First-principles data

Calculations on holmium thiophosphate (HoPS4) (No. 142) with DFT (r2SCAN) yield an rms displacement of Ho along c at 298 K of 0.091 Å, an rms thermal displacement of Ho atoms normal to the c axis at 298 K of 0.101 Å, an rms displacement of P along c at 298 K of 0.084 Å, an rms thermal displacement of P atoms normal to the c axis at 298 K of 0.094 Å, an rms displacement of S along c at 298 K of 0.106 Å and an rms thermal displacement of S atoms normal to the c axis at 298 K of 0.112 Å.

Calculations on weberite-type Sm3TaO7 (No. 20) with DFT (r2SCAN) yield a √⟨u_a²⟩ of O at 298 K of 0.100 Å, an rms vibrational amplitude of O in the b direction at 298 K of 0.085 Å and an rms displacement of O along c at 298 K of 0.078 Å.

With r2SCAN+rVV10, we obtain for Ta2Sb2S7 (Imm2) a √⟨u_a²⟩ of Ta at 298 K of 0.078 Å, an rms vibrational amplitude of Ta in the b direction at 298 K of 0.082 Å, an rms displacement of Ta along c at 298 K of 0.099 Å, a √⟨u_a²⟩ of Sb at 298 K of 0.094 Å, an rms vibrational amplitude of Sb in the b direction at 298 K of 0.141 Å and an rms displacement of Sb along c at 298 K of 0.117 Å.

Calculations on MgMnO3 (No. 62) with r2SCAN+U yield a √⟨u_a²⟩ of Mg at 298 K of 0.069 Å, an rms vibrational amplitude of Mg in the b direction at 298 K of 0.094 Å, an rms displacement of Mg along c at 298 K of 0.074 Å, a √⟨u_a²⟩ of Mn at 298 K of 0.049 Å, an rms vibrational amplitude of Mn in the b direction at 298 K of 0.051 Å and an rms displacement of Mn along c at 298 K of 0.050 Å.